## NaMn2N3 (Cmc21)
r²SCAN results
cell volume V (Z = 4): 291.8 Å³
volume per atom: 12.16 Å³